{"formula": "CdO4TlV", "sg": "P1", "xc": "DFT (r2SCAN)", "conventional cell volume (Z = 2) [Å³]": 254.7, "volume per atom [Å³]": 18.19}